1. NbON (space group Pca21): MPB, on r2SCAN+rVV10 with the gap of HSE06 minimum waveguide pitch (two guides, λ = 633 nm) 508 nm